Computed values

When orthorhombic Co3Fe (Pmmn, No. 59) is calculated with SevenNet-l3i5 (machine-learned potential), the G_VRH is 82.79 GPa, the isotropic Young's modulus in the Voigt–Reuss–Hill (VRH) scheme is 214.3 GPa, the Poisson's ratio from the Hill-averaged bulk and shear moduli is 0.294, the aggregate compressional wave velocity VP is 5.576 km s⁻¹, the transverse sound velocity vt of the polycrystalline aggregate is 3.010 km s⁻¹ and the Debye characteristic temperature from elastic data is 455.8 K.

When YCuAu (P-6m2) is calculated with r2SCAN, the average QTAIM charge of Y is 1.78 e, the average QTAIM charge of Cu is -0.41 e and the average QTAIM charge of Au is -1.37 e.

When rhombohedral ordered TiPtGe0.5Si0.5 (R3m, No. 160) is calculated with LDA, the volume is 17 Å3/atom.

We ran r2SCAN on Sr3In2Ga9 (Immm) and found that its lightness (L*) is 83, its CIE a* is 1, its yellowness (b*) is -2 and its C* is 2.

When rhombohedral Rb3TaSeTe3 (R3m, No. 160) is calculated with TASK, the hole effective mass (harmonic mean over directions) is 1.045 mₑ.

We ran r2SCAN+rVV10 with HSE06 band edges on GaAs (110) with an AlInN2 (100) [wurtzite (11-20)] overlayer and found that its valence-band edge of AlInN2 above that of GaAs is -1.17 eV and its conduction-band edge of AlInN2 above that of GaAs is 0.04 eV.

When EuPdIn2 (Cmcm) is calculated with r2SCAN, the average QTAIM charge of Eu is 1.27 e, the average QTAIM charge of Pd is -1.07 e and the average QTAIM charge of In is -0.10 e.

We ran r2SCAN with spin–orbit coupling on negative charge carriers (e⁻) in tetragonal ordered BeSn0.5Ge0.5P2 (I-4, No. 82) and found that its thermoelectric power at 600 K and a carrier density of 1e+18 cm⁻³ is -554 uV/K, its thermoelectric power at 600 K and a carrier density of 1e+19 cm⁻³ is -358 uV/K, its thermoelectric power at 600 K and a carrier density of 1e+20 cm⁻³ is -183 uV/K and its thermoelectric power at 600 K and a carrier density of 1e+21 cm⁻³ is -85 uV/K.